Simulation summary

Sn2B2O5 (space group P1, No. 1), conduction electrons by HSE06 with spin–orbit coupling → thermoelectric power at 600 K and a carrier density of 1e+18 cm⁻³ -630 μV/K, thermoelectric power at 600 K and a carrier density of 1e+19 cm⁻³ -433 μV/K, thermoelectric power at 600 K and a carrier density of 1e+20 cm⁻³ -241 μV/K, thermoelectric power at 600 K and a carrier density of 1e+21 cm⁻³ -84 μV/K
YSiTe3 (space group P-31m, No. 162), conduction electrons by HSE06 with spin–orbit coupling → thermoelectric power at 600 K and a carrier density of 1e+18 cm⁻³ -591 μV/K, thermoelectric power at 600 K and a carrier density of 1e+19 cm⁻³ -394 μV/K, thermoelectric power at 600 K and a carrier density of 1e+20 cm⁻³ -207 μV/K, thermoelectric power at 600 K and a carrier density of 1e+21 cm⁻³ -60 μV/K